With rev-vdW-DF2, we obtain for CdI2-type magnesium diiodide a conventional cell volume (Z = 1) of 102.6 Å³.
Calculations on Ag1 Ga1 Pt1 Zn1 [P4mm, no. 99] with PET-MAD-S 1.6 (machine-learned potential) yield a unit cell volume (Z = 1) of 63.40 Å³.
Calculations on Mg1 O2 Sn1 [P21/m, no. 11] with PBE+D3(BJ) yield a cell volume (8 atoms) of 126.2 Å³ and a volume per atom of 15.78 Å³.
Calculations on Hg2Cd2Se2TeS [P1] with PBEsol yield a volume of the unit cell (8 atoms) of 231.4 Å³ and a volume per atom of 28.93 Å³.
With r2SCAN, we obtain for Ca6HfO8 [Fm-3m] a unit cell volume of 865.2 Å³ and a number of formula units Z of 4.
With r2SCAN+U+rVV10, we obtain for nickel(II) selenite [Pnma, no. 62] a unit cell volume (20 atoms) of 217.4 Å³ and a volume per atom of 10.87 Å³.
Calculations on Ca1 Ge1 O5 Sn1 [P-1, no. 2] with r2SCAN yield a unit cell volume of 204.5 Å³, a number of formula units Z of 2 and a volume per atom of 12.78 Å³.
With PBE, we obtain for C3 Hf1 Ta2 [P-3m1, no. 164] a conventional cell volume of 69.89 Å³, a number of formula units Z of 1 and a volume per atom of 11.65 Å³.
Calculations on FeNiAl2 [Fm-3m] with PBE yield a unit-cell volume (Z = 4) of 190.1 Å³.
Calculations on Ag4 Ca1 Sr5 Zn2 [C2/m, no. 12] with mBEEF yield a conventional cell volume of 709.9 Å³ and a number of formula units Z of 2.
With HSE06+D3, we obtain for Pt1 S8 Ti3 [P-3m1, no. 164] a volume of the unit cell of 233.6 Å³ and a number of atoms in the cell of 12.
Calculations on Al2 Bi1 O6 Y1 [P-3m1, no. 164] with MACE-MPA-0 (machine-learned potential) yield a volume of the conventional unit cell of 126.0 Å³, a number of atoms in the cell of 10 and a volume per atom of 12.60 Å³.
With r2SCAN+rVV10, we obtain for Hg3CdCl8 [R-3m] a conventional cell volume (hexagonal axes) of 908.6 Å³ and a number of formula units Z of 3.
With r2SCAN+U, we obtain for Al1 Na3 Ni2 O6 [C2, no. 5] a volume of the unit cell of 231.6 Å³, a number of formula units Z of 2 and a volume per atom of 9.650 Å³.
With r2SCAN, we obtain for Al4 N5 Sc1 [I-4m2, no. 119] a unit cell volume (20 atoms) of 223.4 Å³.
With r2SCAN, we obtain for Pd1 Ti1 Zr6 [I4/mmm, no. 139] a unit cell volume of 341.4 Å³ and a number of atoms in the cell of 16.
Calculations on Ba3 Bi2 Ca3 Ga1 [P-62m, no. 189] with r2SCAN+rVV10 yield a unit cell volume of 334.9 Å³ and a number of atoms in the cell of 9.
Calculations on PbLa2SnO6 [R3] with r2SCAN yield a unit cell volume (hexagonal axes) of 487.1 Å³, a number of formula units Z of 3 and a volume per atom of 16.24 Å³.
With r2SCAN, we obtain for F1 H1 Mn1 [Pmn21, no. 31] a cell volume V of 66.78 Å³ and a number of atoms in the cell of 6.
Calculations on Hf2MoIn [Cmmm] with r2SCAN yield a volume of the unit cell (8 atoms) of 159.6 Å³ and a volume per atom of 19.95 Å³.
Calculations on Al3 B1 Sb4 [R3m, no. 160] with LDA yield a cell volume V (hexagonal axes, Z = 3) of 615.9 Å³.
Calculations on LiBe4N3 [P3m1] with r2SCAN yield a unit-cell volume of 58.08 Å³ and a number of atoms in the cell of 8.
With AM05, we obtain for Ca2 O4 Ti1 [I4/mmm, no. 139] a conventional cell volume (Z = 2) of 172.6 Å³.
Calculations on Ca3 Ir1 O6 [R-3c, no. 167] with r2SCAN yield a unit cell volume (hexagonal axes, Z = 6) of 802.8 Å³ and a volume per atom of 13.38 Å³.
With MACE-MPA-0 (machine-learned potential), we obtain for Hf1 Nb4 [C2/m, no. 12] a cell volume (Z = 2) of 190.0 Å³.
With r2SCAN, we obtain for Ba1 Cu4 Se3 [Cmcm, no. 63] a volume of the conventional unit cell of 640.3 Å³ and a number of formula units Z of 4.
With PBEsol, we obtain for diphosphorus pentaselenide [Fdd2, no. 43] a unit cell volume (56 atoms) of 1895 Å³.
Calculations on Bi2 Ge3 Se3 Te3 [R3m, no. 160] with r2SCAN+rVV10 yield a unit-cell volume (hexagonal axes, 33 atoms) of 935.1 Å³.
Calculations on AlVO4 [Fd-3m] with r2SCAN yield a unit-cell volume of 525.2 Å³ and a number of atoms in the cell of 48.
With r2SCAN+U, we obtain for GaVO3 [R-3] a cell volume V (hexagonal axes) of 298.2 Å³, a number of atoms in the cell of 30 and a volume per atom of 9.940 Å³.
With r2SCAN, we obtain for Au1 La1 O2 S1 [P21, no. 4] a conventional cell volume of 203.8 Å³ and a number of atoms in the cell of 10.
With r2SCAN, we obtain for potassium hexafluorobromate(V) [R-3m, no. 166] a unit cell volume (hexagonal axes, Z = 3) of 381.8 Å³.